DFT results

| Formula | Space group | Case | Method | Remark | Result | observed |
|---|---|---|---|---|---|---|
| LiGa2Ge | Fm-3m, No. 225 | - | DFT-PBEsol | - | wavenumber of the lowest-lying optical phonon at the Brillouin zone centre (negative if imaginary) 98.49 cm^-1 | - |
| AgMgPdSn | F-43m, No. 216 | lattice parameters set to LiMgPdSn values | optB88-vdW | - | wavenumber of the lowest-lying optical phonon at the Brillouin zone centre (negative if imaginary) 103.1 cm^-1 | - |
| Hf2TiC2N | P3m1 | - | PET-OMAD-S (machine-learned potential) | - | wavenumber of the lowest-lying optical phonon at the Brillouin zone centre (negative if imaginary) 117.0 cm^-1 | - |
| zinc-blende aluminum phosphide | F-43m, No. 216 | (110) biaxial strain, ε_∥ = +1.6%, ε_⊥ = 0 | PET-OMAD-S (machine-learned potential) | - | wavenumber of the lowest-lying optical phonon at the Brillouin zone centre (negative if imaginary) 412.4 cm^-1 | - |
| 2H-silicon carbide | - | - | PET-MAD-S 1.6+D3(BJ) (machine-learned potential) | - | wavenumber of the lowest-lying optical phonon at the Brillouin zone centre (negative if imaginary) 261.3 cm^-1; average lattice thermal conductivity at 300 K 498.1 W/mK; in-plane (⊥ c) lattice thermal conductivity at 300 K 531.5 W/mK; κ_L along the c axis at 300 K 431.3 W/mK; directionally averaged lattice thermal conductivity at 300 K without isotope scattering 549.4 W/mK | SiC (4H, P63mc): thermal conductivity 4.9 W/(cm K) (very high purity, lightly n-type), thermal conductivity 345 W/(m K) (single crystal, along c, 300 K, semi-insulating); SiC (6H, P63mc): thermal conductivity 490 W/(m K) (single crystal, in the basal plane, 300 K, high purity) |
| zinc-blende ZnS | F-43m | -0.8% uniaxial strain along [111] | DFT-PBEsol | - | wavenumber of the lowest-lying optical phonon at the Brillouin zone centre (negative if imaginary) 283.3 cm^-1; average lattice thermal conductivity at 300 K 44.29 W/mK; in-plane (⊥ c) lattice thermal conductivity at 300 K 44.72 W/mK; κ_L along the c axis at 300 K 43.44 W/mK; directionally averaged lattice thermal conductivity at 300 K without isotope scattering 51.81 W/mK | unstrained ZnS (F-43m): thermal conductivity 27.2 W/(m K) (298 K, multispectral-grade CVD); unstrained ZnS (cubic, F-43m): thermal conductivity 26.6 W/(m K) (single crystal, 298 K), thermal conductivity 27 W/(m K) (300 K) |
| TiNbC | P3m1, No. 156 | - | PET-OMat-S (machine-learned potential) | - | wavenumber of the lowest-lying optical phonon at the Brillouin zone centre (negative if imaginary) 201.6 cm^-1 | - |
| TaMoC2 | P-3m1, No. 164 | - | DFT (LDA) | - | wavenumber of the lowest-lying optical phonon at the Brillouin zone centre (negative if imaginary) 142.6 cm^-1 | - |
| B2AsSb | P-4m2 | - | DFT-PBEsol | - | wavenumber of the lowest-lying optical phonon at the Brillouin zone centre (negative if imaginary) 153.5 cm^-1; average lattice thermal conductivity at 300 K 290.1 W/mK; in-plane (⊥ c) lattice thermal conductivity at 300 K 335.1 W/mK; κ_L along the c axis at 300 K 200.2 W/mK; directionally averaged lattice thermal conductivity at 300 K without isotope scattering 379.4 W/mK | - |
| W7Ta | P-4m2, No. 115 | - | PET-MAD-S 1.6 (machine-learned potential) | - | wavenumber of the lowest-lying optical phonon at the Brillouin zone centre (negative if imaginary) 105.9 cm^-1 | - |
| antifluorite sodium telluride | - | (001) plane strained biaxially by -2.4% | DFT-PBEsol | - | wavenumber of the lowest-lying optical phonon at the Brillouin zone centre (negative if imaginary) 143.6 cm^-1; average lattice thermal conductivity at 300 K 4.270 W/mK; in-plane (⊥ c) lattice thermal conductivity at 300 K 4.244 W/mK; κ_L along the c axis at 300 K 4.323 W/mK; directionally averaged lattice thermal conductivity at 300 K without isotope scattering 4.324 W/mK | - |
| Ta2AgAl5 | P4/mmm | - | PET-OMAD-S (machine-learned potential) | - | wavenumber of the lowest-lying optical phonon at the Brillouin zone centre (negative if imaginary) 47.19 cm^-1 | - |
| hcp cadmium | - | under 4 GPa pressure | DFT (r2SCAN) | - | wavenumber of the lowest-lying optical phonon at the Brillouin zone centre (negative if imaginary) 49.28 cm^-1 | - |
| Ti2InB | P6_3/mmc, No. 194 | - | MACE-MPA-0 (machine-learned potential) | - | wavenumber of the lowest-lying optical phonon at the Brillouin zone centre (negative if imaginary) 59.60 cm^-1 | - |
| AuCu I | - | (001) plane strained biaxially by +0.5% | EAM (force field) | - | wavenumber of the lowest-lying optical phonon at the Brillouin zone centre (negative if imaginary) 141.6 cm^-1 | - |
| KSnAs | P6_3mc, No. 186 | - | DFT-PBEsol | - | wavenumber of the lowest-lying optical phonon at the Brillouin zone centre (negative if imaginary) 33.81 cm^-1; average lattice thermal conductivity at 300 K 2.674 W/mK; in-plane (⊥ c) lattice thermal conductivity at 300 K 3.185 W/mK; κ_L along the c axis at 300 K 1.651 W/mK; directionally averaged lattice thermal conductivity at 300 K without isotope scattering 2.710 W/mK | - |
| Al3N2P | P3m1 | - | DFT-PBEsol | - | wavenumber of the lowest-lying optical phonon at the Brillouin zone centre (negative if imaginary) 114.1 cm^-1; ρ_ab (phonon-limited, 300 K) 38.16 uOhm cm; c-axis ρ_e-ph at 300 K 55.62 uOhm cm; dimensionless electron–phonon coupling λ_el-ph 0.346; electron mean free path at 300 K 9.176 nm | - |
| rock-salt PbSe | Fm-3m | -2.4% biaxial strain in the (001) plane, other dimensions held | PET-MAD-S 1.6 (machine-learned potential) | - | wavenumber of the lowest-lying optical phonon at the Brillouin zone centre (negative if imaginary) 53.16 cm^-1 | - |
| InAlP2 | P-4m2, No. 115 | -2.4% axial strain in the [100] direction | DFT-PBEsol | - | wavenumber of the lowest-lying optical phonon at the Brillouin zone centre (negative if imaginary) 93.28 cm^-1; average lattice thermal conductivity at 300 K 33.79 W/mK; in-plane (⊥ c) lattice thermal conductivity at 300 K 36.48 W/mK; κ_L along the c axis at 300 K 28.42 W/mK; directionally averaged lattice thermal conductivity at 300 K without isotope scattering 33.88 W/mK | - |
| NaAg2 | Fd-3m, No. 227 | under 2.5 GPa pressure | DFT-PBEsol | - | wavenumber of the lowest-lying optical phonon at the Brillouin zone centre (negative if imaginary) 61.43 cm^-1 | - |
| half-Heusler LiAlSi | - | (110) plane strained biaxially by +1% | MACE-MPA-0 (machine-learned potential) | - | wavenumber of the lowest-lying optical phonon at the Brillouin zone centre (negative if imaginary) 300.4 cm^-1 | - |
| gamma-titanium aluminide | P4/mmm, No. 123 | (001) plane strained biaxially by -3% | DFT (r2SCAN) | - | wavenumber of the lowest-lying optical phonon at the Brillouin zone centre (negative if imaginary) 272.6 cm^-1 | - |
| RbMg4ScAs4 | P2/m, No. 10 | - | DFT-PBEsol | - | wavenumber of the lowest-lying optical phonon at the Brillouin zone centre (negative if imaginary) 37.67 cm^-1 | - |
| NiAs-type ScTe | P63/mmc | -2.4% uniaxial strain along [0001] | MACE-MPA-0 (machine-learned potential) | - | wavenumber of the lowest-lying optical phonon at the Brillouin zone centre (negative if imaginary) 114.3 cm^-1 | - |
| B1 lanthanum monosulfide | - | (001) biaxial strain, ε_∥ = -2.4%, ε_⊥ = 0 | DFT-PBEsol | - | wavenumber of the lowest-lying optical phonon at the Brillouin zone centre (negative if imaginary) 267.6 cm^-1; ρ_ab (phonon-limited, 300 K) 11.82 uOhm cm; c-axis ρ_e-ph at 300 K 14.09 uOhm cm; dimensionless electron–phonon coupling λ_el-ph 0.357; electron mean free path at 300 K 9.106 nm | unstrained LaS (NaCl type, Fm-3m): resistivity 30 μΩ cm |
| WSiC2 | P3m1, No. 156 | - | DFT (r2SCAN) | - | wavenumber of the lowest-lying optical phonon at the Brillouin zone centre (negative if imaginary) 158.8 cm^-1 | - |
| half-Heusler titanium cobalt antimonide | - | under 4 GPa pressure | AM05 | doubtful: the differences between the cells may be largely numerical noise or rounding | wavenumber of the lowest-lying optical phonon at the Brillouin zone centre (negative if imaginary) 252.8 cm^-1 | - |
| B3 zinc oxide | - | (001) plane strained biaxially by -1.2% | DFT-PBEsol | - | wavenumber of the lowest-lying optical phonon at the Brillouin zone centre (negative if imaginary) 384.3 cm^-1; average lattice thermal conductivity at 300 K 52.28 W/mK; in-plane (⊥ c) lattice thermal conductivity at 300 K 51.14 W/mK; κ_L along the c axis at 300 K 54.56 W/mK; directionally averaged lattice thermal conductivity at 300 K without isotope scattering 58.76 W/mK | unstrained ZnO (P63mc): thermal conductivity 54 W/(m K) (single crystal, along c, 300 K); unstrained ZnO (wurtzite, P63mc): thermal conductivity 0.54 W/(cm K), or 54 W/(m K) (300 K), thermal conductivity 60 W/(m K) (in the basal plane) |
| LaMg2Ge2 | P-3m1, No. 164 | - | DFT-PBEsol | - | wavenumber of the lowest-lying optical phonon at the Brillouin zone centre (negative if imaginary) 106.5 cm^-1; ρ_ab (phonon-limited, 300 K) 21.18 uOhm cm; c-axis ρ_e-ph at 300 K 21.22 uOhm cm; dimensionless electron–phonon coupling λ_el-ph 0.336; electron mean free path at 300 K 7.988 nm | - |
| OsO2 | P42/mnm | at 7.5 GPa | DFT-PBE | - | wavenumber of the lowest-lying optical phonon at the Brillouin zone centre (negative if imaginary) 152.9 cm^-1 | - |
| Hf2N2S | P-3m1, No. 164 | under 3 GPa pressure | DFT-PBEsol | - | wavenumber of the lowest-lying optical phonon at the Brillouin zone centre (negative if imaginary) 122.2 cm^-1; κ_L along the c axis at 300 K 10.12 W/mK | - |
| MoCo2 | Fd-3m, No. 227 | - | PET-OMat-S (machine-learned potential) | - | wavenumber of the lowest-lying optical phonon at the Brillouin zone centre (negative if imaginary) -45.76 cm^-1 | - |